Within PBEsol+DMFT, Ti2Co2Pd2GaAl (P-4m2) (on the lattice of Mn2Co2Pd2GaAl) is found to have an electronic heat capacity coefficient γ of 30.016 mJ/(mol K²).

Within r2SCAN+rVV10, C10H10MnN8O6 (No. 2) is found to have a vibrational entropy (50 K) of 42 J/(mol K), a vibrational entropy (100 K) of 116 J/(mol K), a vibrational entropy (200 K) of 256 J/(mol K), a vibrational entropy (298 K) of 382 J/(mol K), a vibrational entropy (600 K) of 710 J/(mol K) and a vibrational entropy (1000 K) of 1040 J/(mol K).

Within r2SCAN+rVV10, Ag5Si2Te7 (Cc) is found to have an energy above hull of 23 meV/atom, a cohesive energy of 3.13 eV/atom, a states at Fermi level of 0.46 per eV per atom, an unenhanced Sommerfeld coefficient of 15.0 mJ/(mol K²), a density of 5.93 g/cm³ and a formation energy with spin-orbit coupling of -0.056 eV/atom.

Within PBEsol+DMFT, CaCoAlSi2 (No. 119) is found to have an electronic heat capacity coefficient γ of 7.940 mJ/(mol K²).

FeN2 (No. 58) was studied in PBEsol+DMFT, where its electronic heat capacity coefficient γ equals 16.011 mJ/(mol K²).

Within r2SCAN, harmonic, Zr2Te (Pnma) (element: Te) is found to have a ratio of the lowest phonon gap's upper edge to its lower (1 if there is no gap) by r2SCAN of 1, a zero-point energy by r2SCAN of 27.3 meV per atom, a vibrational entropy at 298 K by r2SCAN of 106.8 J/(mol K), a mean frequency of Te's vibrations by r2SCAN of 140 cm⁻¹, a mean force constant of Te by r2SCAN of 168 N/m and a root-mean-square displacement of Te along one axis at 0 K by r2SCAN of 0.0334 Å.

BSiPOx glass (B:Si:P = 49:40:11) was studied in r2SCAN+rVV10 (remark: a learned potential made the glass), where its vibrational entropy at 300 K equals 1.65 k_B per atom and its zero-point energy equals 117 meV/atom.

Within DFT (r2SCAN), Pd8AuSi2 (P1) is found to have an energy above hull of 70 meV/atom, a cohesive energy of 4.54 eV/atom, a states at Fermi level of 0.40 per eV per atom, an unenhanced Sommerfeld coefficient of 10.3 mJ/(mol K²), a density of 11.04 g/cm³ and a formation energy with spin-orbit coupling of -0.393 eV/atom.

BaCuMnTe3 (No. 63) was studied in r2SCAN+rVV10, where its energy above hull equals 55 meV/atom, its cohesive energy equals 3.77 eV/atom, its states at Fermi level equals 0.49 per eV per atom, its unenhanced Sommerfeld coefficient equals 6.90 mJ/(mol K²), its density equals 6.37 g/cm³ and its formation energy with spin-orbit coupling equals -0.877 eV/atom.

IrGe2 (No. 140) was studied in DFT (r2SCAN), where its energy above hull equals 152 meV/atom, its cohesive energy equals 5.08 eV/atom, its states at Fermi level equals 0.29 per eV per atom, its unenhanced Sommerfeld coefficient equals 2.07 mJ/(mol K²), its density equals 11.76 g/cm³ and its formation energy with spin-orbit coupling equals -0.098 eV/atom.

Co2Rh3 (No. 71) was studied in DFT (r2SCAN), where its energy above hull equals 62 meV/atom, its cohesive energy equals 5.11 eV/atom, its states at Fermi level equals 0.98 per eV per atom, its unenhanced Sommerfeld coefficient equals 11.60 mJ/(mol K²) and its density equals 11.05 g/cm³.

Within r2SCAN+rVV10, RbNa2Au3As2 (No. 166) is found to have a vibrational entropy (50 K) of 74.4 J/(mol K), a vibrational entropy (100 K) of 168.0 J/(mol K), a vibrational entropy (200 K) of 290.4 J/(mol K), a vibrational entropy (298 K) of 366.4 J/(mol K), a vibrational entropy (600 K) of 504.0 J/(mol K) and a vibrational entropy (1000 K) of 605.6 J/(mol K).

NbFeNiRh (Pmmm) was studied in DFT (r2SCAN), where its energy above hull equals 42 meV/atom, its cohesive energy equals 5.56 eV/atom, its states at Fermi level equals 0.36 per eV per atom, its unenhanced Sommerfeld coefficient equals 3.40 mJ/(mol K²) and its density equals 9.71 g/cm³.

When GeS2 (phase not stated) is measured, the heat capacity is 15.702 cal/(mol K) (298 K). GeS2 (Ibam) was studied in r2SCAN+rVV10, where its isochoric heat capacity (50 K) equals 20.7 J/(mol K), its isochoric heat capacity (100 K) equals 37.2 J/(mol K), its isochoric heat capacity (200 K) equals 57.0 J/(mol K), its isochoric heat capacity (298 K) equals 65.4 J/(mol K), its isochoric heat capacity (600 K) equals 72.3 J/(mol K) and its isochoric heat capacity (1000 K) equals 73.8 J/(mol K).

NbPtGe (No. 189) was studied in DFT (r2SCAN), where its energy above hull equals 41 meV/atom, its cohesive energy equals 5.87 eV/atom, its states at Fermi level equals 0.31 per eV per atom, its unenhanced Sommerfeld coefficient equals 2.22 mJ/(mol K²), its density equals 12.39 g/cm³ and its formation energy with spin-orbit coupling equals -0.530 eV/atom.

Experimentally, Na3Hg2 (P42/mnm) has a density of 5.66 g/cm³ (Na3Hg2 type, X-ray density from lattice parameters) and a formation enthalpy of -96 kJ/mol (298 K). Within DFT (r2SCAN), Na3Hg2 (P42/mnm) is found to have an energy above hull of 0.0 meV/atom, a cohesive energy of 1.06 eV/atom, a states at Fermi level of 0.35 per eV per atom, an unenhanced Sommerfeld coefficient of 4.10 mJ/(mol K²), a density of 5.68 g/cm³ and a formation energy with spin-orbit coupling of -0.256 eV/atom.